DFT results

We ran r2SCAN+rVV10 on Ba6RhN (space group C2/m) and found that its cohesive energy is 3.27 eV/atom and its density is 4.47 g/cm³. When hexagonal YCo$_{4}$Al (space group P$\bar{6}$m2, hexagonal) is calculated with DFT (r2SCAN), the interband ε2 (3 eV) is 9.8 and the interband ε2 (5 eV) is 7.4. When tetragonal TiAu$_{4}$ (space group I4/m, tetragonal) is calculated with optB88-vdW, the volume is 17.3 Å³/atom. When monoclinic hexaindium heptasulfide (In$_{6}$S$_{7}$) (space group P2$_{1}$/m, monoclinic) is calculated with Boltzmann equation in r2SCAN, the share of the lattice thermal conductivity that is tunnelling between modes at 300 K by the Boltzmann equation in r2SCAN is 41.16 %, the ratio of the lattice thermal conductivity in r2SCAN at 300 K in the best direction to that in the worst is 2.32, the lattice thermal conductivity in r2SCAN at 300 K in the worst direction is 0.44 W/(m K), the mean width of the phonons, as a share of their frequency, in r2SCAN at 300 K is 6.0 % and the mean lattice thermal conductivity at 300 K by the Boltzmann equation in r2SCAN is 0.68 W/(m K). We ran DFT (r2SCAN) on monoclinic YPdCu (space group C2/m, monoclinic) and found that its colour CIELAB (L*) is 76, its colour CIELAB (a*) is 0.00, its colour CIELAB (b*) is 0.00 and its colour CIELAB (C*) is 1. We ran r2SCAN+rVV10 on a bilayer with InSe on top of WTeS and found that its binding energy is 14.66 meV/Å², its spacing is 3.349 Å and its interface dipole is -0.001 eV. When triclinic DyWO$_{4}$Br (space group P$\bar{1}$, triclinic) is calculated with DFT (r2SCAN), the hole mass (along a) is 0.39 m_e. When rhombohedral PdCr$_{3}$Te$_{8}$ (space group R$\bar{3}$m, rhombohedral) is calculated with r2SCAN+rVV10, the magnetisation is 0.29 T and the spin polarisation at Fermi level is 17 %.